Simulation summary

Ru-Ga-Al compound Ru$_5$GaAl$_6$ [#71] / DFT (r2SCAN) / intraband plasma frequency: 3.43 eV / v$_F$,rms: 6.35 ×10⁵ m/s / ρ$_{0λ}$ product: 28.4 ×10⁻¹⁶ Ω m² / smallest intraband plasma frequency: 2.61 eV / largest principal plasma frequency: 4.58 eV / ρλ product along the best axis: 17.6 ×10⁻¹⁶ Ω m²
ordered Hg$_{0.25}$Cd$_{0.75}$F$_2$ [#221] / DFT (r2SCAN) / m*$_{DOS}$ (electrons): 0.40 mₑ / effective density of states in the conduction band at room temperature: 6.4e+18 cm^-3 / CB1–CB2 separation: 3.84 eV / hole effective mass: 3.9 mₑ / density of states effective mass of holes: 7.8 mₑ / 300 K effective density of valence-band states N$_V$: 5.5e+20 cm^-3
HfZr2NbN4 [I4/mmm] / DFT (r2SCAN) / DOS within ~0.2 eV of E$_F$: 0.378 states/eV per atom
BeLi$_2$Cl$_4$ (beryllium lithium chloride) [#121] / DFT (r2SCAN) / ε$_s$: 4.4